Simulation summary

[PBEsol] Cu2Pt3 [P-3m1, #164]: unit cell volume = 73.23 Å³, number of formula units Z = 1
[r2SCAN] Co2HTeO6 [P21, #4]: cell volume V = 195.8 Å³, number of formula units Z = 2
[MS2] LuIn3 [Pm-3m]: conventional cell volume (4 atoms) = 92.76 Å³
[HSE06] Ca3MgPAsI2 [Pm, #6]: unit cell volume (8 atoms) = 237.5 Å³
[PBEsol] InCrO2 [R-3m, #166]: unit cell volume (hexagonal axes, Z = 3) = 151.3 Å³, volume per atom = 12.60 Å³
[r2SCAN] In2Al2P3Sb [R3m, #160]: cell volume V (hexagonal axes) = 600.3 Å³, number of atoms in the cell = 24
[r2SCAN+rVV10] TaNbMn2 [P4/mmm]: unit-cell volume (4 atoms) = 56.21 Å³
[PBE] wurtzite magnesium telluride [P63mc, #186]: unit-cell volume (Z = 2) = 137.9 Å³, volume per atom = 34.48 Å³
[PBEsol] rutile SnO2 [P42/mnm]: cell volume (6 atoms) = 73.06 Å³, volume per atom = 12.18 Å³
[r2SCAN] B2 LuZn [Pm-3m]: unit cell volume = 41.67 Å³, number of formula units Z = 1
[r2SCAN+U+rVV10] Rb3FeCl5 [Cmcm, #63]: volume of the conventional unit cell (Z = 4) = 999.4 Å³
[LDA] Cu2Al2SSe3 [C2, #5]: unit cell volume = 319.8 Å³, number of formula units Z = 2
[SevenNet-l3i5 (machine-learned potential)] Cu2PtAl3 [P4/mmm, #123]: volume of the unit cell (6 atoms) = 82.46 Å³
[r2SCAN] KScCl2F2 [P4/mmm, #123]: volume of the unit cell = 135.1 Å³, number of formula units Z = 1
[r2SCAN] RbLiMgO2 [I-4m2]: unit cell volume (10 atoms) = 143.1 Å³, volume per atom = 14.31 Å³
[PBE] PbSiC2 [P63mc, #186]: cell volume V = 116.4 Å³, number of atoms in the cell = 8